First-principles data

MgCr₂O₁₀P₂ [#1] by r2SCAN+SOC → total spin magnetisation (μ₀M_spin) 0.28 T
Co₁₂SrB₆ [#166] by r2SCAN+SOC → total spin magnetisation (μ₀M_spin) 0.63 T
Zn₂Ni₉V [#123] by r2SCAN+SOC → total spin magnetisation (μ₀M_spin) 0.21 T
Ni2MnAl [I4/mmm] by r2SCAN+SOC → total spin magnetisation (μ₀M_spin) 1.18 T